r²SCAN predicts that LaAgZn2 (space group Fm-3m) has a colour parameter L* of 82, a redness (a*) of 0.00, a b* value of 7 and a C*_ab of 7.
r²SCAN gives the La-Pt-Al compound La2PtAl6 (space group P-3m1, No. 164) a colour parameter L* of 80, a redness (a*) of 2, a b* value of 3 and a C*_ab of 3.
r²SCAN predicts that the Sr-Ir-Cu compound SrIrCu2 (space group R3m, No. 160) has a colour parameter L* of 75, a redness (a*) of -2, a b* value of -2 and a C*_ab of 3.
r²SCAN gives the Ti-Mo compound TiMo8 (space group I4/mmm, No. 139) a colour parameter L* of 81, a redness (a*) of -2, a b* value of 1 and a C*_ab of 2.
r²SCAN predicts that the Sc-Ag compound Sc6Ag5 (space group Immm, No. 71) has a colour parameter L* of 69, a redness (a*) of 8, a b* value of -1 and a C*_ab of 8.
r²SCAN gives Ca3Ag11 (space group Immm) a colour parameter L* of 91, a redness (a*) of 0.00, a b* value of 4 and a C*_ab of 4.
r²SCAN predicts that the La-Ni-Rh compound La2Ni2Rh (space group Immm, No. 71) has a colour parameter L* of 80, a redness (a*) of -2, a b* value of 2 and a C*_ab of 3.
r²SCAN gives the Mg-Ag compound Mg4Ag5 (space group P6_3/mcm, No. 193) a colour parameter L* of 91, a redness (a*) of -2, a b* value of 2 and a C*_ab of 3.
r²SCAN gives the Ag-Zn-Sn compound Ag8Zn2Sn (space group P2/m, No. 10) a colour parameter L* of 89, a redness (a*) of -1, a b* value of 7 and a C*_ab of 7.
r²SCAN predicts that the Sc-Mg-Ni-Ir compound ScMgNiIr (space group F-43m, No. 216) has a colour parameter L* of 77, a redness (a*) of 6, a b* value of 14 and a C*_ab of 15.
r²SCAN predicts that the Sc-Zr-Ni compound ScZr2Ni2 (space group C2/m, No. 12) has a colour parameter L* of 78, a redness (a*) of 0.00, a b* value of -1 and a C*_ab of 1.
r²SCAN predicts that the Nb-W-Pt compound Nb6WPt (space group I4/mmm, No. 139) has a colour parameter L* of 84, a redness (a*) of 1, a b* value of 4 and a C*_ab of 5.
r2SCAN+rVV10 predicts that Sn4SeS5 (space group C2/m, No. 12) has a colour parameter L* of 65, a redness (a*) of -4, a b* value of -2 and a C*_ab of 4.
r²SCAN gives the Pd-Pt-Cu compound Pd3PtCu12 (space group P4/mmm, No. 123) a colour parameter L* of 83, a redness (a*) of 1, a b* value of 7 and a C*_ab of 7.
r²SCAN predicts that Ir9In5B4 (iridium indium boride) (space group P-62m, No. 189) has a colour parameter L* of 77, a redness (a*) of 2, a b* value of 5 and a C*_ab of 5.
r²SCAN gives Zr2Ni2As3 (zirconium nickel arsenide) (space group C2/m, No. 12) a colour parameter L* of 74, a redness (a*) of 0.00, a b* value of 2 and a C*_ab of 2.
r²SCAN predicts that the La-Au-Zn compound La5Au4Zn (space group P4/mmm, No. 123) has a colour parameter L* of 84, a redness (a*) of -7, a b* value of 11 and a C*_ab of 13.
r²SCAN predicts that Cu3Te2S (space group Cmcm, No. 63) has a colour parameter L* of 63, a redness (a*) of 3, a b* value of 9 and a C*_ab of 10.
r²SCAN gives HfZrCSb (space group P-3m1, No. 164) a colour parameter L* of 77, a redness (a*) of 5, a b* value of 8 and a C*_ab of 9.
r²SCAN gives TaNi6Zn5 (space group Cmmm) a colour parameter L* of 82, a redness (a*) of 1, a b* value of 4 and a C*_ab of 4.
r²SCAN gives YZrNbN3 (yttrium zirconium niobium nitride) (space group P2_1/m, No. 11) a colour parameter L* of 64, a redness (a*) of 1, a b* value of 1 and a C*_ab of 1.
r²SCAN gives the Er-Au-In compound ErAuIn (space group P-62m, No. 189) a colour parameter L* of 80, a redness (a*) of -3, a b* value of 10 and a C*_ab of 10.
r2SCAN+U predicts that Mg3Cr3O8 (magnesium chromium oxide) (space group R-3m, No. 166) has a colour parameter L* of 40, a redness (a*) of 1, a b* value of -5 and a C*_ab of 5.
r²SCAN predicts that the Sr-Ag-Au-Zn compound Sr2AgAu4Zn3 (space group P-4m2, No. 115) has a colour parameter L* of 88, a redness (a*) of -3, a b* value of 1 and a C*_ab of 3.